Simulation summary

According to r2SCAN+rVV10, P-6m2 MoP(0001) on P63/mmc Ti3Al(0001) has a work of separation W_sep of 5.12 J/m², a shortest interatomic distance across the interface of 2.49 Å and a contact potential difference Φ(MoP) − Φ(Ti3Al) of -0.19 eV.
At the r2SCAN+rVV10 level, I-42d CuAlTe2 (001) on top of F-43m CdS (100), coincidence cell 2 shows an ideal work of separation of 2.00 J/m², a shortest interatomic distance across the interface of 2.28 Å and a potential step due to the interface dipole of -0.32 eV.
At the r2SCAN+rVV10 level, Pb(001) on W-ended WC(0001) (tungsten carbide structure) shows a work of separation W_sep of 2.19 J/m², an effective work of adhesion min(W_sep, 2γ_metal) of 0.93 J/m², a contact angle (CA) of 0 ° and an interlayer distance at the interface of 2.49 Å.
At the r2SCAN+rVV10 level, P21/c La2SiO5(10-1) on Fm-3m ZrO2(110) shows a work of separation W_sep of 1.49 J/m², a shortest interatomic distance across the interface of 2.02 Å and an interfacial dipole shift of 0.31 eV.
According to r2SCAN+rVV10, Pnma CaH2 (001) on top of Pn-3m Cu2O (111) has a work of separation W_sep of 1.78 J/m², a shortest interatomic distance across the interface of 1.56 Å and an interfacial dipole shift of -1.41 eV.
According to r2SCAN+rVV10, P63/m PrBr3(11-20) on F-43m YNiSb(100) has a work of separation W_sep of 0.70 J/m², a shortest interatomic distance across the interface of 2.48 Å and an interfacial dipole shift of 0.45 eV.
At the r2SCAN+rVV10 level, P-6m2 MoP (10-11) on top of F-43m BN (110) (remark: this method failed a lab check: work of separation) shows a work of separation W_sep of 1.72 J/m².
At the r2SCAN+rVV10 level, Cmce Bi2TeO6(010) on I-4 ZnAl2Se4(001), fit 3 shows a work of separation W_sep of 1.14 J/m², a shortest interatomic distance across the interface of 1.78 Å and an interfacial dipole shift of -1.13 eV.
At the r2SCAN+rVV10 level, I4/mcm TlInSe2(110) on Fm-3m K2S(111) shows a work of separation W_sep of 0.34 J/m², a shortest interatomic distance across the interface of 2.68 Å and an interfacial dipole shift of 1.51 eV.
According to r2SCAN+rVV10, Pm-3m LuMg (100) on top of I-42d ZnGeAs2 (100), coincidence cell 2 (remark: this method failed a lab check: work of separation) has a work of separation W_sep of 3.13 J/m².
At the r2SCAN+rVV10 level, C2/m NbAs2 (001) on top of Fddd TiSi2 (010) shows a work of separation W_sep of 2.67 J/m², a shortest interatomic distance across the interface of 2.44 Å and a contact potential difference Φ(NbAs2) − Φ(TiSi2) of -0.373 eV.
According to r2SCAN+rVV10, P-6m2 MoC (10-11) on top of P2/c LuTaO4 (010) (remark: this method failed a lab check: work of separation) has a work of separation W_sep of 1.28 J/m².